DFT results

Compound & Symmetry & Case & Functional & Result \\
\hline
Pm-3m LaAlO3(110) on Cmcm TlI(010) & - & - & r2SCAN+rVV10 with HSE06 band edges & valence offset (film less substrate) -2.13 eV; conduction offset (film less substrate) 0.492 eV \\
Zr$_3$PbO$_8$(001) surface & I-42m & terminated by 2 O over PbZr, from the bulk band edges & r2SCAN & surface ionization energy 7.57 eV \\
LaAgLi$_2$Br$_6$ & R3 & - & r2SCAN + spin-orbit coupling & r2SCAN gap with the coupling 3.43 eV \\
NbCs$_2$Cl$_4$Br$_2$ & I4/mmm & - & PET-OMat-S (machine-learned potential) & bulk modulus 8 GPa \\